Compound & Symmetry & Theory & Remark & Result \\
\hline
HfBe2 & P6/mmm, hexagonal & r2SCAN & - & bulk modulus 131 GPa \\
Sr3Ta6Si4O26 & P-62m & r2SCAN & - & powder SHG coefficient 0.41 pm/V; largest second-harmonic generation d coefficient for all-parallel polarisations 0.59 pm/V; Miller's delta 0.019 pm/V \\
LaAu4Sn & F-43m, cubic & revTPSS & - & volume per atom 20.9 Å^3/atom \\
melt-quenched amorphous La0.44Ta0.31Al0.25O1.81 & - & r2SCAN+rVV10 & a learned potential made the glass; this method failed its lab check; its conductivities tend to be low & thermal conductivity at 600 K from Allen-Feldman theory 0.821 W/mK \\